DFT results

1. Cd2TeS (P3m1): r2SCAN+rVV10 hole mass (in the ab plane) 0.53 m_e, hole mass (along c) 3.9 m_e
2. CaAgCl4 (I41md): r2SCAN+rVV10 hole mass (in the ab plane) 2.3 m_e, hole mass (along c) 4.4 m_e
3. IrAsBr2 (P3m1): r2SCAN+rVV10 hole mass (in the ab plane) 1.5 m_e, hole mass (along c) 2.1 m_e
4. Bi4CoFe3O12 (P1): r2SCAN+U hole mass (at 10° from [1−11]) 1.9 m_e, hole mass (at 19° from b) 3.0 m_e, hole mass (at 14° from the normal to the bc plane) 6.1 m_e
5. SrMgCdBr6 (P-31c): r2SCAN+rVV10 hole mass (in the ab plane) 5.8 m_e, hole mass (along c) 4.2 m_e
6. BaAlF5 (P21/c): r2SCAN meta-GGA hole mass (along a) 2.3 m_e